r²SCAN+rVV10 run on NiScSi in Pnma finished: flat-surface solar absorptance = 49 %, plasmonic quality factor −ε1/ε2 at 633 nm = 0.00, reflectance at 633 nm = 51 %
r²SCAN+rVV10 run on LiIr2Zn2 in R-3m finished: flat-surface solar absorptance = 40 %, ratio of the second-largest to the largest principal plasma energy = 1, average 400–700 nm optical absorption per particle volume for a small spherical nanoparticle in water = 10.3 μm² per μm³
r²SCAN+rVV10 run on Hf2NF2 in P-3m1 finished: flat-surface solar absorptance = 38 %, plasmonic quality factor −ε1/ε2 at 633 nm = 0.17, reflectance at 633 nm = 55 %, polarization contrast in reflectance at 633 nm = 39 points
r2SCAN run on NiGe2 in Cmce finished: flat-surface solar absorptance = 39 %, plasmonic quality factor −ε1/ε2 at 300 nm = 0.34, reflectance at 300 nm = 60 %, luminous transmittance in daylight (10 nm film) = 15 %, polarization contrast in reflectance at 300 nm = 2 points, ratio of the second-largest to the largest principal plasma energy = 0.98
r2SCAN run on YNi4P2 in P42/mnm finished: flat-surface solar absorptance = 43 %, plasmonic quality factor −ε1/ε2 at 633 nm = 0.24, reflectance at 633 nm = 53 %, polarization contrast in reflectance at 633 nm = 10 points, ratio of the second-largest to the largest principal plasma energy = 0.81, luminous transmittance in daylight (10 nm film) = 36 %
r2SCAN run on Sn2InRh2 in P-3m1 finished: flat-surface solar absorptance = 48 %, plasmonic quality factor −ε1/ε2 at 532 nm = 0.00, reflectance at 532 nm = 50 %, luminous transmittance in daylight (10 nm film) = 25 %
r²SCAN+rVV10 run on Sn4As3 in R-3m finished: flat-surface solar absorptance = 28 %, plasmonic quality factor −ε1/ε2 at 1550 nm = 0.00, reflectance at 1550 nm = 56 %, luminous transmittance in daylight (10 nm film) = 8 %, polarization contrast in reflectance at 1550 nm = 2 points, ratio of the second-largest to the largest principal plasma energy = 1
r²SCAN+rVV10 run on RhPdO2 delafossite finished: flat-surface solar absorptance = 58 %, plasmonic quality factor −ε1/ε2 at 633 nm = 0.00, reflectance at 633 nm = 39 %
r²SCAN+rVV10 run on InBi (indium monobismuthide) in P4/nmm finished: flat-surface solar absorptance = 34 %, plasmonic quality factor −ε1/ε2 at 633 nm = 0.50, reflectance at 633 nm = 75 %, luminous transmittance in daylight (10 nm film) = 14 %, polarization contrast in reflectance at 633 nm = 2 points
r2SCAN run on SnNb2 in I4/mmm finished: flat-surface solar absorptance = 45 %, plasmonic quality factor −ε1/ε2 at 633 nm = 0.00, reflectance at 633 nm = 54 %, luminous transmittance in daylight (10 nm film) = 19 %, polarization contrast in reflectance at 633 nm = 1 points, ratio of the second-largest to the largest principal plasma energy = 0.88
PBEsol run on SnSbTe in P3m1, wavelength: 300, thickness: 10 finished: flat-surface solar absorptance = 25 %, luminous transmittance in daylight (10 nm film) = 12 %, width of the spectral range with hyperbolic behavior = 0.00 eV, polarization contrast in reflectance at 300 nm = 1 points
r2SCAN run on Cd3Ca in Pm-3m finished: flat-surface solar absorptance = 12 %, plasmonic quality factor −ε1/ε2 at 532 nm = 4.01, reflectance at 532 nm = 89 %, luminous transmittance in daylight (10 nm film) = 42 %, polarization contrast in reflectance at 532 nm = 0 points
r2SCAN run on Pt2NiGe in I4/mcm finished: flat-surface solar absorptance = 39 %, plasmonic quality factor −ε1/ε2 at 633 nm = 0.00, reflectance at 633 nm = 64 %, luminous transmittance in daylight (10 nm film) = 10 %
r²SCAN+rVV10 run on In2Te in I4/mmm finished: flat-surface solar absorptance = 40 %, plasmonic quality factor −ε1/ε2 at 633 nm = 0.00, reflectance at 633 nm = 61 %, luminous transmittance in daylight (10 nm film) = 11 %, polarization contrast in reflectance at 633 nm = 1 points
r2SCAN run on Al2PdMg in Cmcm finished: flat-surface solar absorptance = 31 %, plasmonic quality factor −ε1/ε2 at 532 nm = 0.20, reflectance at 532 nm = 54 %, luminous transmittance in daylight (10 nm film) = 32 %, polarization contrast in reflectance at 532 nm = 5 points
r2SCAN run on InHgMg2 in I4/mmm finished: flat-surface solar absorptance = 15 %, plasmonic quality factor −ε1/ε2 at 300 nm = 2.76, reflectance at 300 nm = 81 %, luminous transmittance in daylight (10 nm film) = 23 %, polarization contrast in reflectance at 300 nm = 0 points